DFT results

CdZn3S4 (Pmn21), temperature: 600, bands: hse06, carriers: holes, doping: 19 by strained cells' stresses (r2SCAN) → longitudinal modulus M passed to AMSET 112 GPa
ZrCoBi (F-43m) by strained cells' stresses (r2SCAN) → longitudinal modulus M passed to AMSET 224 GPa
CuTeCl5 (P-1) by strained cells' stresses (r2SCAN+U+rVV10) → longitudinal modulus M passed to AMSET 29 GPa
HgAl2GeAs4 (I-42m), temperature: 600, bands: hse06, carriers: electrons, doping: 19 by strained cells' stresses (r2SCAN) → longitudinal modulus M passed to AMSET 120 GPa
VCoSi (F-43m), temperature: 300, bands: hse06, carriers: holes, doping: 19 by strained cells' stresses (r2SCAN) → longitudinal modulus M passed to AMSET 367 GPa
Na5AgI4 (I4/mmm) by strained cells' stresses (r2SCAN+rVV10) → longitudinal modulus M passed to AMSET 31 GPa